First-principles data

orthorhombic Sr2IrAgAl4 (space group Amm2)
functional: r2SCAN
unit cell volume: 366.9 Å³
number of formula units Z: 2

ZnMoO4·H2O (space group P-1)
functional: r2SCAN
volume of the unit cell: 210.2 Å³
number of formula units Z: 2

TaNb3W2C3 (space group P3m1)
functional: PET-MAD-S 1.6 (machine-learned potential)
cell volume: 121.1 Å³
number of atoms in the cell: 9
volume per atom: 13.46 Å³

LaPt3Be2 (space group P6/mmm)
functional: r2SCAN
unit-cell volume (6 atoms): 93.84 Å³